{"compound": "Mn1 Ni1 Rb2 Se4", "space_group": "Fddd, orthorhombic", "method": "r2SCAN+rVV10", "EFG tensor eigenvalue Vzz for Se [×10²¹ V/m²]": -13.9, "EFG asymmetry (Se)": 0.44}
{"compound": "Ag2 Ga1 Ge1 Sr1", "space_group": "Imm2, orthorhombic", "method": "r²SCAN", "lowest optical phonon frequency at Γ (imaginary shown as negative) [cm^-1]": 46.97}
{"compound": "Co1 La1 Ru1 Si2", "space_group": "I-4m2, tetragonal", "method": "r²SCAN", "stiffness coefficient c11 [GPa]": 264, "stiffness coefficient c12 [GPa]": 101, "stiffness coefficient c13 [GPa]": 77.1, "stiffness coefficient c33 [GPa]": 139, "stiffness coefficient c44 [GPa]": 93.6, "stiffness coefficient c66 [GPa]": 112}
{"compound": "In0.75Ga0.25As/AlSb on GaSb(001)", "method": "HSE06 + spin-orbit coupling", "barrier height for electrons going from In0.75Ga0.25As to AlSb [eV]": 1.39, "barrier height for holes going from In0.75Ga0.25As to AlSb [eV]": -0.145, "calculated band gap of In0.75Ga0.25As [eV]": 0.216, "calculated band gap of AlSb [eV]": 1.46}
{"compound": "Bi1 Cl6 Cu1 K1", "space_group": "C2, monoclinic", "method": "HSE", "calculated energy band gap [eV]": 2.4}
{"compound": "Al1 C1 Ti1 W1", "space_group": "P-6m2, hexagonal", "system": "-1% uniaxial strain along [1-100]", "method": "GGA-PBEsol", "calculated energy band gap [eV]": 0.0}
{"compound": "Ga1 Pt4 Si1", "space_group": "P4/mmm, tetragonal", "method": "MACE-MPA-0 (machine-learned potential)", "enthalpy of formation [eV/atom]": -0.6}
{"compound": "Ni1 Ti2 Zn1", "space_group": "P4/mmm, tetragonal", "method": "r²SCAN", "interband ε2 averaged over 800–2500 nm": 35}
{"compound": "Pd3HgH", "space_group": "Pm-3m", "method": "r²SCAN", "bare conduction-electron plasma energy Ep [eV]": 5.31, "Q_LSP (−ε′/ε″) at 633 nm": 0.25, "solar-weighted absorptance of an optically thick sample [%]": 41, "fraction of daylight transmitted by a 10-nm-thick film [%]": 26, "interband ε2 averaged over 800–2500 nm": 20}
{"compound": "Ir2 La3 Rh1 Sn3", "space_group": "P-62m, hexagonal", "method": "r²SCAN", "per-atom electron population of the occupied Ir(5d) states": 8.1, "iridium 5d band centre (filled states only, Fermi level at zero) [eV]": -2.25, "per-atom electron population of the occupied Sn(5s) states": 1.3, "tin 5s band centre (filled states only, Fermi level at zero) [eV]": -7.56, "per-atom electron population of the occupied Sn(5p) states": 2.7, "tin 5p band centre (filled states only, Fermi level at zero) [eV]": -2.77}
{"compound": "Al1 Cr3 Mg2 S8", "space_group": "R-3m, rhombohedral", "method": "r2SCAN and HSE06", "ωLO,max [cm^-1]": 438}
{"compound": "Mg2 Pt3 Si1", "space_group": "R-3m, rhombohedral", "method": "r²SCAN", "net magnetization [μB per atom]": 0.0}